trigonal CaBe2AsP (P3m1, No. 156); DFT-r2SCAN; mass density: 3.24 g cm⁻³; E_compound − E_competing phases: 6 meV atom⁻¹; cohesive energy: 3.99 eV/atom
A-type lutetium sesquioxide (P-3m1, No. 164); DFT-HSE06; formation energy: -3.58 eV/atom [experimental value: Lu2O3 (Ia-3): formation enthalpy -1878.2 kJ/mol (298.15 K)]